Task: estimate the r2SCAN result for the Ta-V-Ru compound Ta3VRu2 [P4/mmm, no. 123].
Answer: absorption cross section per unit volume of a small sphere in water from 400 to 700 nm 9.8 μm²/μm³ and absorption cross section per unit volume of a small sphere in water from 700 to 1350 nm 3.4 μm²/μm³

Q: What does r2SCAN give for ScZn11Ga [C2/m]?
A: The absorption cross section per unit volume of a small sphere in water from 400 to 700 nm is 7.1 μm²/μm³ and the absorption cross section per unit volume of a small sphere in water from 700 to 1350 nm is 3.3 μm²/μm³.

Task: estimate the r2SCAN result for the Ag-Zn-Ga compound Ag5Zn2Ga2 [P-1, no. 2].
Answer: absorption cross section per unit volume of a small sphere in water from 400 to 700 nm 11 μm²/μm³ and absorption cross section per unit volume of a small sphere in water from 700 to 1350 nm 2.2 μm²/μm³

Q: What does r2SCAN give for the Y-Ta-Pt compound Y2TaPt9 [P4/mmm, no. 123]?
A: The absorption cross section per unit volume of a small sphere in water from 400 to 700 nm is 7.5 μm²/μm³ and the absorption cross section per unit volume of a small sphere in water from 700 to 1350 nm is 2.4 μm²/μm³.